Formula & Symmetry & System & Method & Remark & WF [eV] & measured \\
\hline
Sc$_{3}$P & Pnma & (100) face, Sc-terminated, with Sc beneath & r2SCAN meta-GGA & - & 2.95 & - \\
La$_{2}$Lu$_{3}$YMoSb$_{2}$ & Amm2 & (010) face & r2SCAN meta-GGA & - & 2.78 & - \\
Mo$_{2}$C & Pbcn & (110) face, 3.7 Å thick & DFT (PBEsol) & - & 3.66 & Mo2C (phase not stated): work function = 4.74 eV \\
Co$_{4}$Ir & I4/m & (121) face & r2SCAN meta-GGA & - & 5.14 & - \\
Al & P4$_{1}$32 & (001) face, 5.2 Å thick & DFT-LDA & - & 4.39 & Al (fcc, Fm-3m): work function = 4.41 eV ((001) face) \\
YScPt$_{2}$Ga$_{4}$ & Amm2 & (100) face, Ga-terminated, with ScPt beneath & r2SCAN meta-GGA & - & 4.34 & - \\
Co$_{3}$InSn$_{2}$ & P6/mmm & (0001) face & DFT (PBEsol) & - & 4.45 & - \\
Nb$_{2}$V$_{3}$Fe & P6$_{3}$/mmc & (10$\bar{1}$0) face, 8.6 Å thick & HSE06 hybrid DFT & - & 4.21 & - \\
Y4In2O & P21/m & (010) surface, ending in Y2In2O over 2 Y & r2SCAN meta-GGA & - & 3.60 & - \\
RbCaFe$_{4}$As$_{4}$ & P4/mmm & (100) face, RbFe$_{2}$As$_{2}$-terminated, with CaFe$_{2}$As$_{2}$ beneath & r2SCAN meta-GGA & - & 3.47 & - \\
Sc$_{5}$Ru$_{4}$Pt & P4/mmm & (101) face, 9.4 Å thick & HSEsol & - & 3.46 & - \\
Nb$_{2}$Be$_{17}$ & R$\bar{3}$m & (0001) face, Be-terminated, with 3 Be beneath & r2SCAN meta-GGA & - & 5.00 & - \\
Fe7Co & Fmmm & (110) surface, 9.9 Å film & DFT (PBEsol) & doubtful & 5.34 & - \\
Tb$_{2}$Zn$_{2}$Ga$_{3}$ & Cmcm & (151) face & r2SCAN meta-GGA & - & 4.11 & - \\
TiMoN$_{2}$ & P4/mmm & (100) face, terminated by half a layer of MoN, with TiN beneath & r2SCAN meta-GGA & - & 3.64 & - \\
Lu6FeSb2 & P-62m & (10-10) surface, ending in Lu over Sb & r2SCAN meta-GGA & - & 3.20 & - \\